Calculations on trigonal SnCsIO<sub>6</sub> (P312, trigonal) with DFT (r2SCAN) yield an effective mass of holes in the a–b plane of 8.3 m_e and a m<sub>h</sub>* (∥ c) of 11 m_e. With r²SCAN+U, we obtain for MnCr(PO4)2 (P1) an effective mass of holes at 7° to the b-axis of 5.9 m_e and a hole effective mass at 7° from [10−1] of 27 m_e. With DFT (r2SCAN), we obtain for monoclinic LaTlK<sub>2</sub>F<sub>8</sub> (P2/m, monoclinic) a m<sub>h</sub>* (∥ a) of 3.1 m_e and a hole mass along the b-axis of 5.1 m_e. Calculations on monoclinic Pb<sub>2</sub>Cd<sub>2</sub>KCs<sub>3</sub> (Pm, monoclinic) with DFT (r2SCAN) yield a hole effective mass at 10° from [10−1] of 1.4 m_e, a hole mass along the b-axis of 2.5 m_e and a hole effective mass at 14° from [101] of 4.1 m_e. With r²SCAN+rVV10, we obtain for Rb3Ca2UTe6 (C2/m) a m<sub>h</sub>* (∥ a) of 2.0 m_e, a hole mass along the b-axis of 7.0 m_e and an effective hole mass along the ab-plane normal of 14 m_e. Calculations on monoclinic FeNa<sub>2</sub>AtO<sub>6</sub> (P2<sub>1</sub>/c, monoclinic) with r²SCAN+U yield a hole eff. mass (4° from ab-plane normal) of 0.78 m_e, a hole mass along the b-axis of 1.6 m_e and a hole effective mass at 4 degrees from the crystallographic a direction of 1.7 m_e. With DFT (r2SCAN), we obtain for orthorhombic RuAlSr<sub>4</sub>O<sub>8</sub> (Cmmm, orthorhombic) a m<sub>h</sub>* (∥ c) of 3.7 m_e, a m<sub>h</sub>* (∥ a) of 4.2 m_e and a hole mass along the b-axis of 7.5 m_e. Calculations on rhombohedral Cd<sub>2</sub>YSbO<sub>6</sub> (R3, rhombohedral) with DFT (r2SCAN) yield an effective mass of holes in the a–b plane of 3.7 m_e and a m<sub>h</sub>* (∥ c) of 4.3 m_e. With DFT (r2SCAN), we obtain for rhombohedral SrNa<sub>4</sub>Si<sub>3</sub>O<sub>9</sub> (R32, rhombohedral) an effective mass of holes in the a–b plane of 15 m_e and a m<sub>h</sub>* (∥ c) of 7.6 m_e.